With DFT (PBEsol), we obtain for alpha-RhBi2 a volume of the conventional unit cell of 290.3 Å³, a number of atoms in the cell of 12 and a volume per atom of 24.20 Å³.
Calculations on LiSc2AuSn2 [I-42d] with r2SCAN meta-GGA yield a volume of the unit cell of 524.6 Å³ and a number of atoms in the cell of 24.
With DFT (PBEsol), we obtain for Cr2CoB2 [Immm, orthorhombic] a cell volume V (10 atoms) of 85.75 Å³ and a volume per atom of 8.575 Å³.
With MS1, we obtain for ZrTiPt [P4/nmm] a cell volume (Z = 2) of 107.3 Å³ and a volume per atom of 17.88 Å³.
Calculations on W2BSi [P-6m2] with DFT (PBE) yield a unit cell volume (4 atoms) of 52.48 Å³.
With r2SCAN meta-GGA, we obtain for Ni3Ga2Ge [P2_12_12_1, orthorhombic] a volume of the conventional unit cell (Z = 4) of 295.4 Å³ and a volume per atom of 12.31 Å³.
With r2SCAN meta-GGA, we obtain for GaAl4AsSb4 [R3m, rhombohedral] a unit cell volume (hexagonal axes) of 844.3 Å³, a number of formula units Z of 3 and a volume per atom of 28.14 Å³.
Calculations on GeSSe [P3m1, trigonal] with PBE+D3(BJ) yield a volume of the conventional unit cell (Z = 3) of 187.6 Å³ and a volume per atom of 20.84 Å³.
With r2SCAN+SOC, we obtain for Sc2Ag2Cu2InSn [P-4m2] a volume of the unit cell of 141.8 Å³ and a number of formula units Z of 1.
Calculations on orthorhombic BaBr2 [Pnma] with r2SCAN+rVV10 yield a conventional cell volume (12 atoms) of 402.8 Å³.
With r2SCAN+rVV10, we obtain for Li3ScAt6 [C2/m, monoclinic] a unit-cell volume of 688.4 Å³ and a number of formula units Z of 2.
Calculations on VCoSi [F-43m, cubic] with DFT-LDA yield a unit cell volume (Z = 4) of 150.9 Å³.
With HSE06 hybrid DFT, we obtain for Zr2Ti2IrCu [P4/mmm, tetragonal] a unit cell volume of 103.6 Å³ and a number of atoms in the cell of 6.
Calculations on Ca3ReN3 [P63/m] with r2SCAN meta-GGA yield a volume of the unit cell of 239.1 Å³, a number of formula units Z of 2 and a volume per atom of 17.08 Å³.
Calculations on Hg3Zn2Te5 [I-4m2, tetragonal] with PET-OMat-S (machine-learned potential) yield a conventional cell volume of 676.5 Å³, a number of formula units Z of 2 and a volume per atom of 33.82 Å³.
With r2SCAN meta-GGA, we obtain for Ba4ZrO6 [R-3c, rhombohedral] a unit cell volume (hexagonal axes) of 1214 Å³ and a number of formula units Z of 6.